First-principles data

We ran r2SCAN+rVV10 on P2_1/c ZnAs2(100)/I4_1/a BaWO4(001) and found that its work of separation per unit area is 0.50 J/m2, its shortest nearest-neighbour distance across the interface is 2.13 Å and its interface dipole is 1.13 eV.

We ran r²SCAN on Hf4AuSnN2 (space group P-6m2) and found that its density of states within about 0.4 eV of the Fermi energy is 0.334 states/eV per atom.

When LaHSiO3 (space group P-62c) is calculated with r²SCAN, the ρ is 4.65 g/cc, the energy relative to competing phases is 21 meV per atom and the E_coh is 6.03 eV per atom.

We ran r²SCAN on HfPd14Al (space group P4/mmm) and found that its shortest Pd–Al bond length is 2.73 Å, its smallest palladium–palladium separation d_min is 2.74 Å and its shortest Hf–Pd bond length is 2.75 Å.

We ran r²SCAN on Co3Al2Si (space group P4/mmm) and found that its net magnetization is 0.25 T and its P(EF) is 62 %.

We ran r²SCAN on Ca3Pd4Bi2As2 (space group P-3m1) and found that its As 4s PDOS per atom integrated over occupied states is 1.7, its occupied As 4s band center relative to the Fermi level is -11.02 eV, its As 4p PDOS per atom integrated over occupied states is 4.3 and its occupied As 4p band center relative to the Fermi level is -2.92 eV.

We ran r²SCAN on PtV3O9 (space group C2/c) and found that its heat of formation is -2.06 eV per atom.

We ran r²SCAN on Ti3Se (space group P4_2/n) and found that its Ti 3d PDOS per atom integrated over occupied states is 3.1, its occupied Ti 3d band center relative to the Fermi level is -1.44 eV, its Se 4p PDOS per atom integrated over occupied states is 4.4 and its occupied Se 4p band center relative to the Fermi level is -6.10 eV.